DFT results

We ran PET-OMat-S (machine-learned potential) on NiRu3Mo2 [P-6m2] and found that its wavenumber of the lowest-lying optical phonon at the Brillouin zone centre (negative if imaginary) is 63.92 1/cm. We ran r²SCAN+rVV10 on a film of orthorhombic Bi2O2S (021) on rhombohedral RbYS2 (0001) and found that its ideal work of separation is 0.61 J m⁻², its shortest distance across the interface is 2.76 Å and its interface dipole is 2.29 eV. We ran r²SCAN+rVV10 with HSE06 band edges on the tetragonal ZnSnAs2 (110)/rhombohedral RbPrSe2 (10-11) interface (remark: 4f levels left out) and found that its valence band offset (film relative to the substrate) is 1.41 eV and its conduction band offset (film relative to the substrate) is -0.46 eV. When Mg6PdIn2 [P-62m] is calculated with DFT-r2SCAN, the average partial charge on magnesium by Bader partitioning is 1.43 e, the average partial charge on palladium by Bader partitioning is -3.76 e and the average partial charge on indium by Bader partitioning is -2.40 e. When Ca3Ga2 [Immm] is calculated with DFT-r2SCAN, the modulus of rigidity is 23.2 GPa, the E is 57.0 GPa, the Poisson ratio is 0.23, the crystal density is 3.18 g/cc, the bulk modulus is 32.7 GPa and the elastic anisotropy (universal index) is 2.5. When a sulfur vacancy in HfEr2S5 [Pnma] (site 8d at 0.1 0.04 0.66) is calculated with r²SCAN with HSE06 band edges (remark: further charges may be stable), the PL FWHM (300 K, hole capture, initial charge +1) is 0.42 eV. We ran r²SCAN-L on Rh3MnHf4 [P4/mmm] (+2.4% uniaxial strain along [110]) and found that its density of states within about 0.2 eV of the Fermi energy is 0.580 states/eV per atom. We ran DFT-r2SCAN on AlPt6Ni5 [C2/m] and found that its D(E_F) is 0.74 per eV per atom. When ordered Mg0.5Cd0.5O [Cm] is calculated with DFT-r2SCAN, the E above hull is 121 meV atom⁻¹, the E_coh per atom is 4.11 eV per atom and the crystal density is 5.06 g/cc. We ran DFT-r2SCAN on In2Zn4Y3 [C2/m] and found that its mean Bader atomic volume of yttrium is 17.1 Å³, its mean Bader atomic volume of zinc is 21.7 Å³ and its mean Bader atomic volume of indium is 28.7 Å³. When Zn2MoO4(TeO3) [P21] is calculated with DFT-r2SCAN, the elastic tensor component C11 is 123 GPa, the elastic tensor component C12 is 39.7 GPa, the elastic tensor component C13 is 48.0 GPa, the elastic tensor component C22 is 57.1 GPa, the elastic tensor component C23 is 33.0 GPa and the elastic tensor component C33 is 92.3 GPa. When a sodium interstitial in Na3SbO3 [I-43m] (in the growth that favours it most) is calculated with r²SCAN with HSE06 band edges, the ΔH_f (E_F = E_VBM + E_g/2) is 1.33 eV.